Within SevenNet-0 (machine-learned potential), orthorhombic gersdorffite (nickel arsenic sulfide) is found to have a unit cell volume of 182.3 Å³ and a number of atoms in the cell of 12.